Calculations on C1 N1 Ti6 (P-31c, no. 163) with r2SCAN meta-GGA yield a small-sphere absorption in water over the 400–700 nm range of 16 μm²/μm³ and a small-sphere absorption in water over the 700–1350 nm range of 4.7 μm²/μm³.

Calculations on Al1 Ga2 O6 V1 (C2/c, no. 15) with r2SCAN+U yield a largest magnetic moment from the spin density integrated over an atomic sphere of 1.49 μ_B.

With r2SCAN + SOC, we obtain for valence-band holes in rutile MgF2 (P4_2/mnm, no. 136) a S at carrier concentration 1e+18 cm⁻³ and T = 900 K of 812 uV/K, a S at carrier concentration 1e+19 cm⁻³ and T = 900 K of 614 uV/K, a S at carrier concentration 1e+20 cm⁻³ and T = 900 K of 417 uV/K and a S at carrier concentration 1e+21 cm⁻³ and T = 900 K of 232 uV/K.

With r2SCAN meta-GGA, we obtain for Cu1 In3 Mg3 Pd2 (P-62m, no. 189) a 450 nm reflectance of 63 %, a 550 nm reflectance of 60 %, a 633 nm reflectance of 71 % and a 650 nm reflectance of 74 %.

Calculations on HfCrIr2 (P4/mmm) with r2SCAN meta-GGA yield a Cr–Ir nearest-neighbor distance of 2.75 Å and a Hf–Ir nearest-neighbor distance of 2.75 Å.

Calculations on Br6 Cs2 K1 U1 (Fm-3m, no. 225) with r2SCAN+U yield an energy above the convex hull of 29 meV atom⁻¹ and a D_calc of 3.92 g/cm³.

With r2SCAN meta-GGA, we obtain for In1 Mg2 (Pmmn, no. 59) a free-carrier plasma frequency of 6.72 eV, a root-mean-square Fermi velocity of 11.2 ×10⁵ m/s, a product of electrical resistivity ρ and carrier mean free path λ of 13.1 ×10⁻¹⁶ Ω m², a ħω_p,min of 5.66 eV, a ħω_p (max) of 7.42 eV and a ρ × λ (best axis) of 11.4 ×10⁻¹⁶ Ω m².

With r2SCAN + SOC, we obtain for Fe1 Pd1 Pt1 Rh1 (I-4m2, no. 119) a magnetic anisotropy constant K of 10.4 MJ/m³, an anisotropy energy E_ani of 3.7 meV per magnetic atom, a μ₀H_K of 25 T, a magnetic hardness parameter κ of 3.42, a theoretical maximum energy product of 223 kJ/m³ and a magnetic polarization J (spin only) of 1.06 T.

Calculations on 4Hb-TaS2 with r2SCAN+rVV10 yield an average QTAIM charge of Ta of 1.91 e and an average QTAIM charge of S of -0.95 e.

With SOGGA, we obtain for Be2 Mg1 S4 Zn1 (P-42m, no. 111) ((001) biaxial strain, ε = +1%) a cell volume per atom of 17.3 Å^3/atom.

With DFT-LDA, we obtain for Br1 H1 I1 La1 (R3m, no. 160) (remark: without LO-TO splitting) a highest phonon wavenumber at q = 0 (without LO–TO splitting) of 1011 1/cm.

Calculations on a vacant Sr site in perovskite SrSnO3 (Pnma, no. 62) (defect formation energy minimized over growth conditions) with r2SCAN with HSE06 band edges yield a formation energy with the Fermi level at midgap of 3.06 eV.

With r2SCAN+rVV10, we obtain for Cu1 I1 Te2 (P2_1/c, no. 14) a formation energy per atom of -0.14 eV per atom.

With r2SCAN+rVV10, we obtain for DyErAg2Te4 (Cmm2) (remark: 4f levels left out) a theoretical min. direct gap of 1.08 eV, a theoretical energy gap including spin-orbit interaction of 0.98 eV and a theoretical minimum direct band gap with spin-orbit coupling of 1.01 eV.

With DD-RSH-CAM, we obtain for Bi1 K1 Sr1 (F-43m, no. 216) a theoretical lowest direct band-gap energy E_dir of 1.647 eV.

With r2SCAN meta-GGA, we obtain for Co2 In1 Y2 (Immm, no. 71) a K0 of 71 GPa.

With r2SCAN meta-GGA, we obtain for Cd1 Li1 Sr3 (Cmcm, no. 63) a Li–Sr nearest-neighbor distance of 3.55 Å and a Sr–Cd nearest-neighbor distance of 3.55 Å.

Calculations on the Ca self-interstitial in scheelite-type CaMoO4 with r2SCAN with HSE06 band edges (remark: further charges may be stable) yield a ZPL position for hole capture by a center of charge +1 of 3.45 eV, an average vibrational quantum for hole capture by a center of charge +1 of 77 meV, an emission peak energy for radiative hole capture in charge state +1 of 2.45 eV and an emission bandwidth at 300 K for hole capture by a center of charge +1 of 0.69 eV.

Calculations on Al1 Au1 Ga1 Ti1 (Pmmm, no. 47) with r2SCAN meta-GGA (remark: metallic, and in good metals electrons carry most of the heat) yield a B/G of 2.15, a longitudinal speed of sound of 4.92 km s⁻¹, a sound velocity vT (shear mode) of 2.64 km s⁻¹, a mean sound velocity vm of 2.95 km s⁻¹, a characteristic Debye temperature Θ of 350 K and a minimum lattice contribution to the thermal conductivity of 0.90 W/(m·K).

With PET-OMAD-S (machine-learned potential), we obtain for C1 Ge3 Pb6 (R3m, no. 160) a lowest zone-center optical phonon frequency (negative if imaginary) of 11.42 1/cm.

With G0W0 from r2SCAN, we obtain for SrPtZn4 (P-6m2) a hot-electron lifetime at 2 eV (G0W0) of 5.92 fs, a λ_IMFP of electrons at an energy of 2 eV (G0W0) of 4.8 nm, a λ_IMFP of electrons at an energy of 5 eV (G0W0) of 1.3 nm, a hot-hole lifetime at 2 eV (G0W0) of 7.2 fs and a G0W0 hole inelastic mean free path at 2 eV of 3.1 nm.

Calculations on Ag5 Bi1 O4 (P2_1/c, no. 14) with r2SCAN meta-GGA yield an electron density-of-states effective mass of 6.5 m_e, an effective DOS Nc (T = 300 K) of 4.2e+20 cm⁻³, a CB1–CB2 separation of 0.00 eV, a hole effective mass of 2.4 m_e, a valence band DOS mass of 4.2 m_e and a valence-band effective DOS at 300 K of 2.1e+20 cm⁻³.

With HSE06 hybrid DFT, we obtain for Co2 Si6 Ti1 (P-3m1, no. 164) (remark: doubtful: it includes the strain energy of another functional's geometry) a formation energy per atom of -0.33 eV per atom.

Calculations on a neutral vacant O site in Ba2 O6 W1 Zr1 (Fm-3m, no. 225) (O-rich regime) with r2SCAN meta-GGA yield a defect formation enthalpy ΔHf of 6.39 eV.

With HSE06 hybrid DFT, we obtain for Ag1 Ca4 Zn1 (I422, no. 97) a DOS within ~0.4 eV of EF of 0.644 states/eV per atom and a highest Γ-point phonon frequency of the simulation cell of 170.7 1/cm.

With DFT (PBEsol), we obtain for Ag1 I6 Li1 Pb2 (R3, no. 146) a lowest zone-center optical phonon frequency (negative if imaginary) of 30.77 1/cm, an orientationally averaged electronic relative permittivity εr,∞ of 6.489 and a zero-frequency electronic refractive index (directional average) of 2.547.

With r2SCAN+rVV10, we obtain for Au3 Nd3 Sb4 (I-43d, no. 220) an average QTAIM charge of Nd of 1.65 e, an average QTAIM charge of Au of -1.07 e and an average QTAIM charge of Sb of -0.44 e.

With r2SCAN meta-GGA, we obtain for Ge3 Y5 (P6_3/mcm, no. 193) an Y-projected mean phonon frequency of 131 1/cm and a Ge-projected mean phonon frequency of 143 1/cm.

With revTPSS, we obtain for Hf1 Ir1 Si1 (Pnma, no. 62) a cell volume per atom of 15.5 Å^3/atom.

With r2SCAN meta-GGA, we obtain for Mg1 Na2 O8 P2 Sr1 (P2_1/c, no. 14) a 3p orbital population per P atom (occupied states) of 1.0, a band center ε_3p − E_VBM of occupied P states of -4.80 eV, a 2p orbital population per O atom (occupied states) of 5.2 and a band center ε_2p − E_VBM of occupied O states of -2.49 eV.

Calculations on As1 Hg1 Sb1 (R3m, no. 160) with r2SCAN+rVV10 (remark: has imaginary modes) yield a most negative phonon frequency of -10 1/cm and a phonon cut-off frequency ν_max of 236 1/cm.

Calculations on Cr1 F2 Li1 O8 P2 V1 (P1, no. 1) with r2SCAN+U yield a hole effective mass at 30° from [1−1−1] of 1.6 m_e, a hole effective mass at 6° from [11−1] of 2.1 m_e and a hole eff. mass (24° from bc-plane normal) of 30 m_e.